Computed values

PBEsol run on FePtNi4 [#10] finished: conventional cell volume (Z = 1) = 68.68 Å³
r2SCAN run on Gd3YO6 [#148] finished: unit cell volume (hexagonal axes, Z = 6) = 934.8 Å³
r2SCAN run on Ca2Pd2Ge [#15] finished: volume of the conventional unit cell (Z = 4) = 423.6 Å³
PBE+U run on NiZr2O5 [#63] finished: conventional cell volume (32 atoms) = 436.8 Å³
r2SCAN run on BaO [#186] finished: unit-cell volume (Z = 4) = 195.2 Å³
MACE-MPA-0 (machine-learned potential) run on PdAuSn2 [#164] finished: cell volume V (Z = 1) = 88.53 Å³, volume per atom = 22.13 Å³
r2SCAN+U run on MnTiO4 [#13] finished: volume of the conventional unit cell (Z = 2) = 116.5 Å³
r2SCAN run on SrBaOsO4 [#107] finished: volume of the conventional unit cell = 202.8 Å³, number of atoms in the cell = 14
r2SCAN run on Sc5PAs4 [#71] finished: unit cell volume (20 atoms) = 404.9 Å³, volume per atom = 20.25 Å³
HSE06+D3 run on C2H12Ga2N2 [#14] finished: cell volume V = 347.8 Å³, number of formula units Z = 2, volume per atom = 9.660 Å³
HSE06+D3(BJ) run on In2Al2SSe3 [#6] finished: unit cell volume (8 atoms) = 199.3 Å³, volume per atom = 24.91 Å³
PBEsol run on Sc4PdAg2Ga [#166] finished: volume of the unit cell (hexagonal axes) = 446.3 Å³, number of atoms in the cell = 24
PBEsol run on HfMn3Mg8 [#156] finished: cell volume V (Z = 1) = 239.1 Å³
r2SCAN+D4 run on SiHIF2 [#2] finished: volume of the unit cell (10 atoms) = 212.6 Å³
r2SCAN run on Ca2La2MgC9 [Pn-3m] finished: cell volume (Z = 2) = 407.7 Å³
rVV10 run on Sc2Se2Te [R-3m] finished: cell volume (hexagonal axes) = 403.6 Å³, number of formula units Z = 3
vdW-DF3-opt2 run on Ca3WO6 [P21/c] finished: volume of the conventional unit cell (20 atoms) = 255.8 Å³, volume per atom = 12.79 Å³
r2SCAN+D4 run on 1T-PtS2 [P-3m1] finished: unit cell volume = 56.79 Å³, number of atoms in the cell = 3
vdW-DF2 run on LaPO4 [#14] finished: volume of the conventional unit cell (24 atoms) = 328.1 Å³
PBE run on Rh2CuAl2 [#156] finished: cell volume V (5 atoms) = 76.64 Å³
LDA run on NaCl-type MgSe finished: unit cell volume = 160.5 Å³, number of atoms in the cell = 8
OFR2 run on ZrTiGe2O8 [#82] finished: unit-cell volume (24 atoms) = 238.5 Å³
r2SCAN+D3(BJ)-ATM run on MgCdSnSe3 [#8] finished: volume of the conventional unit cell = 280.6 Å³, number of formula units Z = 2
PBE+D3 run on BaCoF4 [Cmc21] finished: cell volume (Z = 4) = 363.8 Å³